Computed values

Mg2Cd3Se5 (I-4m2) | r2SCAN+rVV10 | net moment: 0.00 μB/atom
RaCaMgAs2 (Cmc21, No. 36) | r2SCAN+rVV10 | net moment: 0.00 μB/atom
MgCd2Te3 (Cc, No. 9) | r2SCAN+rVV10 | net moment: 0.00 μB/atom
Mn7Pd9 (I4/mmm), +2.4% biaxial strain in the (110) plane, other dimensions held | DFT-PBEsol (remark: not the ground state) | net moment: 1.96 μB/atom
MnGa2O4 (110) surface (C2/m, No. 12), 11.5 Å slab | r2SCAN+rVV10 (remark: not the ground state) | net moment: 0.71 μB/atom
Ba4YMo3O12 (Immm, No. 71) | r2SCAN+U | net moment: 0.00 μB/atom
FrAgPuS3 (Cmcm, No. 63) | r2SCAN+rVV10 | net moment: 0.67 μB/atom
GdAg24Al7F48 (P-1, No. 2) | DFT-r2SCAN (remark: the magnetic order is undecided) | net moment: 0.09 μB/atom